DFT results

With r²SCAN+U, we obtain for KNiFeF6 (space group F-43m) a unit cell volume of 489.6 Å³, a number of atoms in the cell of 36 and a volume per atom of 13.60 Å³.

With r²SCAN+rVV10, we obtain for lead tin telluride (PbSnTe$_2$) (space group R-3m, No. 166) a volume of the unit cell (hexagonal axes, Z = 3) of 397.6 Å³ and a volume per atom of 33.13 Å³.

With PET-OMat-S (machine-learned potential), we obtain for scandium vanadium tantalum oxide (ScVTa$_2$O$_8$) (space group P2, No. 3) a volume of the unit cell of 140.0 Å³ and a number of formula units Z of 1.

With DFT-PBEsol, we obtain for scandium bismuth gallium oxide (ScBi$_5$Ga$_2$O$_2$) (space group I4/mmm, No. 139) a unit cell volume (Z = 2) of 468.0 Å³.

Calculations on InGaTeO6 (space group P42nm) with r²SCAN+rVV10 yield a conventional cell volume (18 atoms) of 202.5 Å³.

Calculations on AgAlSnS4 (space group I-4) with r²SCAN+D3(BJ)-ATM+SOC yield a unit cell volume (14 atoms) of 331.2 Å³ and a volume per atom of 23.66 Å³.

With r²SCAN+U, we obtain for CuVO2 (space group C2/m) a volume of the conventional unit cell (Z = 2) of 90.80 Å³.

Calculations on InAl2NAs2 (space group Imm2) with PET-OMat-S (machine-learned potential) yield a unit cell volume (Z = 2) of 243.0 Å³.